Computed values

BaLuF5 [C2/c] by r²SCAN -> unit cell volume 407.4 Å³, number of formula units Z 4
V2MnFe [P4/mmm] by r²SCAN (remark: doubtful) -> unit cell volume (4 atoms) 52.89 Å³
Al2HfZn [I4/mmm] by BEEF-vdW -> unit cell volume (Z = 2) 139.9 Å³
CaIn4Ti2 [I4/mmm] by r²SCAN -> unit cell volume 309.8 Å³, number of formula units Z 2
Sb2SnTe4 [R-3m] by rev-vdW-DF2 -> unit cell volume (hexagonal axes) 685.0 Å³, number of atoms in the cell 21
Mg4O3F2 [C2/m] by r²SCAN -> unit cell volume 185.7 Å³, number of formula units Z 2
MoSi3Ti3W2 [I4mm] by PET-MAD-S 1.6 (machine-learned potential) -> unit cell volume (Z = 2) 269.6 Å³
As4Be8CdKNi12 [Pmmm] by r²SCAN -> unit cell volume (Z = 1) 332.5 Å³
Cu4GeO4SiTe4Zn2 [Amm2] by PBEsol -> unit cell volume (32 atoms) 559.1 Å³
C6H2B2Cl2O4 [P-1] by rVV10 -> unit cell volume (Z = 1) 199.7 Å³
TlInBr4 [P2/c] by r²SCAN+rVV10 -> unit cell volume 841.4 Å³, number of atoms in the cell 24
CoNiRu2Si8 [P2/m] by PBE -> unit cell volume 169.3 Å³, number of formula units Z 1
TlGaSeTe [P-6m2] by LDA -> unit cell volume 225.6 Å³, number of atoms in the cell 8
TiW7 [Im-3m] by r²SCAN -> unit cell volume 253.4 Å³, number of atoms in the cell 16
Co3GaSnS2 [R-3m] by PBE -> unit cell volume (hexagonal axes, Z = 3) 313.9 Å³
BaCaGa [P4/nmm] by PBEsol -> unit cell volume 203.2 Å³, number of formula units Z 2, volume per atom 33.87 Å³